DFT results

| Formula | System | Method | Remark | Binding energy (positive if they attract) (F_i(-1) + H_i(+1) → F_i–H_i(0)) [eV] | Binding energy (positive if they attract) (F_i(-1) + H_i(-1) → F_i–H_i(-2)) [eV] |
|---|---|---|---|---|---|
| m-HfO₂ | defect pair of fluorine in an interstitial position and hydrogen in an interstitial position | PBE0 | F_i–H_i can rearrange into a lower defect; F_i can rearrange into a lower defect | 0.70 | -0.08 |